First-principles data

With r²SCAN, we obtain for YRh2Sn (space group P63/mmc, #194) a colour CIELAB (L*) of 80, a colour CIELAB (a*) of 0.00, a colour CIELAB (b*) of 5 and a colour CIELAB (C*) of 5.
Calculations on Al2SiS (space group I-42d, #122) with r²SCAN yield a highest polar longitudinal frequency of 501 cm-1.